Calculated properties

With r2SCAN, we obtain for Mg4SiGe3P2As6 [P1, #1] a volume of the conventional unit cell of 377.8 Å³ and a number of atoms in the cell of 16.